- Ti₉Cd₃CN₂ [#164]: SevenNet-0 (machine-learned potential) cell volume V (15 atoms) 222.3 Å³
- SrCaMgSi7 [P-4m2]: r²SCAN volume of the conventional unit cell (Z = 2) 397.3 Å³, volume per atom 19.87 Å³